crystal, symmetry, functional, result
HfO4Sn, P2_1/m, SevenNet-0 (machine-learned potential), conventional cell volume (Z = 2) 143.3 Å³
BaCuP, P-6m2, rSCAN, conventional cell volume (3 atoms) 69.50 Å³; volume per atom 23.17 Å³